YIrPtAl2 (space group I4mm) by GGA-PBE -> net magnetic moment 0.00 μB/formula unit
AgAuF2 (space group R-3m) by r2SCAN+rVV10 -> net magnetic moment 0.00 μB/formula unit